Simulation summary

Mn6CN2 (P-31m, No. 162) (at 10 GPa) was studied in r2SCAN, where its net magnetic moment equals 1.58 μB/atom.
Within r2SCAN, CuNi2Se4 (copper nickel selenide) (Fd-3m, No. 227) is found to have a net magnetic moment of 0.17 μB/atom.
Within r²SCAN+SOC, trigonal K3ErV2O8 is found to have a net magnetic moment of 0.21 μB/atom.
intermetallic MnIr2Ni6 (P-1, No. 2) was studied in r²SCAN+rVV10 (remark: not the ground state), where its net magnetic moment equals 0.95 μB/atom.
Within r²SCAN+U, Cu5FeGa2Rh4O13 (P-6m2, No. 187) (remark: the magnetic order is undecided) is found to have a net magnetic moment of 0.00 μB/atom.
Within r2SCAN, intermetallic Co5Ir (C2/m, No. 12) is found to have a net magnetic moment of 1.79 μB/atom.
LaNbVB6 (lanthanum niobium vanadium boride) (Amm2, No. 38) was studied in r2SCAN (remark: the magnetic order is undecided), where its net magnetic moment equals 0.00 μB/atom.
Within r2SCAN, Cu2Zn2O3 (copper zinc oxide) (P42/nmc, No. 137) is found to have a net magnetic moment of 0.00 μB/atom.
Mg9Sb2Te6 (P-42m, No. 111) was studied in r²SCAN+rVV10, where its net magnetic moment equals 0.00 μB/atom.
Within r²SCAN+rVV10, Ba3SbBO3 (P63/mmc, No. 194) is found to have a net magnetic moment of 0.00 μB/atom.
ordered Sn0.5Ge0.5O2 (Cmmm, No. 65) was studied in r2SCAN, where its net magnetic moment equals 0.00 μB/atom.
Within r2SCAN, intermetallic MnPt3Zn (C2/c, No. 15) is found to have a net magnetic moment of 0.00 μB/atom.
Hg2Se5 (mercury selenide) (C2, No. 5) was studied in r²SCAN+rVV10, where its net magnetic moment equals 0.00 μB/atom.
Within PBEsol, CrAl (Pm-3m) (remark: not the ground state) is found to have a net magnetic moment of 1.32 μB/atom.
Ti2VSiP5 (C2/m, No. 12) was studied in r²SCAN+rVV10, where its net magnetic moment equals 0.00 μB/atom.
double perovskite Ca2MnWO6 was studied in r²SCAN+U, where its net magnetic moment equals 0.00 μB/atom.
ordered Hf0.5Ti0.5Br3 (Fm-3m, No. 225) was studied in sX-LDA (remark: not the ground state), where its net magnetic moment equals 0.25 μB/atom.
Within r²SCAN+U, AlTiW2O8 (aluminum titanium tungsten oxide) (P-1, No. 2) is found to have a net magnetic moment of 0.00 μB/atom.
Within r2SCAN, V5Ge2As (I4/mcm) is found to have a net magnetic moment of 0.00 μB/atom.
Within r2SCAN, intermetallic VWFe (P4/nmm, No. 129) is found to have a net magnetic moment of 0.54 μB/atom.
KPuH2Br8 (P-1) was studied in r²SCAN+rVV10, where its net magnetic moment equals 0.00 μB/atom.
Within r2SCAN, Cd2Si2As3P (C2, No. 5) is found to have a net magnetic moment of 0.00 μB/atom.
Within r2SCAN, Y5Nb2O12 (yttrium niobium oxide) (C2/m, No. 12) is found to have a net magnetic moment of 0.00 μB/atom.
Within HSE06+D3, Bi3AsTe6 (R3m) is found to have a net magnetic moment of 0.00 μB/atom.